compound & space group & theory & result \\
\hline
Cr$_{2}$Ni$_{5}$Ir & #55 & r2SCAN & μ_0M_s 0.43 T; spin polarisation P(E$_{F}$) 79 % \\
CrNi$_{3}$Sb$_{4}$ & #164 & r2SCAN & μ_0M_s 0.30 T; spin polarisation P(E$_{F}$) 12 % \\
Ti$_{4}$Ni$_{3}$Zn$_{2}$ & #12 & r2SCAN & μ_0M_s 0.27 T; spin polarisation P(E$_{F}$) 2 % \\
Ba$_{2}$YbAg$_{5}$S$_{6}$ & #12 & r2SCAN & μ_0M_s 0.029 T; spin polarisation P(E$_{F}$) -58 % \\
CaGdAl$_{3}$O$_{7}$ & #4 & r2SCAN & μ_0M_s 0.54 T \\
Tl$_{2}$HgNpCl$_{8}$ & #10 & r2SCAN+rVV10 & μ_0M_s 0.090 T \\
Fe$_{2}$GaSi & #221 & r2SCAN & μ_0M_s 0.073 T; spin polarisation P(E$_{F}$) -56 % \\
Ac$_{3}$VN$_{5}$ & #140 & r2SCAN & μ_0M_s 0.078 T; spin polarisation P(E$_{F}$) -90 % \\